Calculated properties

Crystal  Symmetry  Method  Result
Ag2Ba2Zn3  C2/m  r²SCAN  resistivity times mean free path along worst axis 36.2 ×10⁻¹⁶ Ω m²
La2O7Pb4  P-1  HSE  calculated band gap 3.4 eV
Ba2F6V  P2_1/c  r2SCAN+U  mean spins with what they induce (V) 3 μB
CIn2La6  Fm-3m  r²SCAN  density of states within about 0.4 eV of the Fermi level 0.920 states/eV per atom